Within PET-OMat-S (machine-learned potential), trigonal RbScGeBr$_6$ in #149 is found to have a unit cell volume (Z = 1) of 342.2 Å³.

Ti3Co3Ge2Si in P-6 was studied in PBEsol, where its unit cell volume equals 117.4 Å³ and its number of formula units Z equals 1.

CsCl-type PdIn was studied in PBEsol, where its unit cell volume equals 34.25 Å³ and its number of atoms in the cell equals 2.

monoclinic strontium platinum germanide Sr$_3$Pt$_4$Ge$_2$ in #12 was studied in r2SCAN+D3(BJ), where its unit cell volume equals 411.4 Å³ and its number of atoms in the cell equals 18.

m-LiMnO$_2$ was studied in r2SCAN+U+rVV10, where its unit cell volume (8 atoms) equals 72.88 Å³.

orthorhombic ordered In$_{0.5}$Ga$_{0.5}$P in #31 was studied in r2SCAN+rVV10, where its unit cell volume equals 181.0 Å³ and its number of atoms in the cell equals 8.

trigonal TaWSi$_2$C$_4$ in #156 was studied in r2SCAN-L, where its unit cell volume equals 95.29 Å³ and its number of formula units Z equals 1.

Within PBEsol, tetragonal Rh-Cd-Cu compound RhCd$_3$Cu$_4$ in #139 (remark: doubtful) is found to have a unit cell volume of 232.9 Å³, a number of formula units Z of 2 and a volume per atom of 14.55 Å³.

Within PBEsol, tetragonal Cs$_2$SbNbO$_6$ in #123 is found to have a unit cell volume of 138.7 Å³ and a number of atoms in the cell of 10.

Within r2SCAN, orthorhombic erbium scandium palladium telluride Er$_5$Sc$_2$Pd$_2$Te$_2$ in #44 is found to have a unit cell volume (22 atoms) of 551.5 Å³.

Within r2SCAN, Sc2MgHfP4 in P2/m is found to have a unit cell volume (8 atoms) of 149.5 Å³.

cubic Rb$_2$SiH$_6$ in #225 was studied in r2SCAN+D3(BJ), where its unit cell volume equals 513.2 Å³ and its number of formula units Z equals 4.

Within r2SCAN, monoclinic lithium neptunium hafnium oxide Li$_2$NpHfO$_6$ in #14 is found to have a unit cell volume (20 atoms) of 234.6 Å³ and a volume per atom of 11.73 Å³.

Within r2SCAN, tetragonal BeAl$_2$SiP$_4$ in #82 is found to have a unit cell volume (16 atoms) of 296.5 Å³ and a volume per atom of 18.53 Å³.

Within PBEsol+D3, trigonal ordered Mg$_{0.5}$Cd$_{0.5}$Te in #156 is found to have a unit cell volume of 130.2 Å³ and a number of atoms in the cell of 4.

monoclinic Ge$_7$C$_3$ in #8 was studied in PBEsol, where its unit cell volume equals 315.9 Å³ and its number of atoms in the cell equals 20.

Ca₂AuN in #225 was studied in r2SCAN, where its unit cell volume (16 atoms) equals 302.9 Å³.

Within r2SCAN, RbKO6 in C2/m is found to have a unit cell volume of 271.5 Å³ and a number of formula units Z of 2.

Within SevenNet-l3i5 (machine-learned potential), diamond-cubic Ge in Fd-3m is found to have a unit cell volume (8 atoms) of 190.1 Å³.

Within PET-OMat-S (machine-learned potential), triclinic Ru-Co-Cu-Ag compound Ru$_6$Co$_8$CuAg in #1 is found to have a unit cell volume of 200.9 Å³ and a number of formula units Z of 1.

Within r2SCAN, orthorhombic Co-Ga-Sn compound Co$_5$Ga$_3$Sn$_2$ in #63 is found to have a unit cell volume of 570.4 Å³ and a number of atoms in the cell of 40.

BaSb2Nb2O9 in I4/mmm was studied in rev-vdW-DF2, where its unit cell volume equals 371.7 Å³ and its number of atoms in the cell equals 28.

ThO2 in Fm-3m was studied in PBE, where its unit cell volume equals 177.1 Å³ and its number of formula units Z equals 4.

orthorhombic Bi$_2$O$_2$Te in #69 was studied in PBEsol, where its unit cell volume (20 atoms) equals 397.7 Å³ and its volume per atom equals 19.88 Å³.